First-principles data

Crystal & Space group & Method & Result \\
\hline
chromium niobate (CrNbO$_4$) & No. 74 & HSE & magnetic moment per formula unit 0.00 μB \\
AgBi$_4$S$_7$ & No. 8 & r2SCAN+rVV10 & net magnetic moment 0.00 μB/formula unit \\
KNaNbOF$_5$ & No. 129 & r²SCAN & net moment 0.00 μB/formula unit \\
Sr$_2$AlRuO$_6$ & No. 139 & r²SCAN & magnetic moment 0.00 μB per formula unit \\